Calculated properties

orthorhombic MgSiN₂ (space group Pna2₁) / DFT (r2SCAN) / ΔHf: -1.37 eV/atom
Y6FeSb2 (space group P-62m) / DFT (r2SCAN) / ΔHf: -0.64 eV/atom
LuAg₃Sc₂S₆ (space group P31m) / DFT (r2SCAN) / ΔHf: -1.45 eV/atom
K₃RbMgAs₂ (space group R3m) / DFT-PBEsol / ΔHf: -0.38 eV/atom